{"compound": "Ru4Co2MnNi", "space_group": "Amm2, #38", "method": "r2SCAN", "remark": "doubtful; another spin order may be lower", "total spin moment [μB per formula unit]": 1.91}
{"compound": "Ag16Hg8Sn7VSe8S24", "space_group": "Cm", "method": "r²SCAN+rVV10", "remark": "the magnetic order is undecided", "net magnetic moment [μB/formula unit]": 1.00}
{"compound": "YTaB4", "space_group": "P6/mmm", "method": "r2SCAN", "total magnetic moment per formula unit [μB]": 0.00}
{"compound": "Mg2Zn3Se5", "space_group": "I-4m2, #119", "method": "r2SCAN", "total spin moment [μB/formula unit]": 0.00}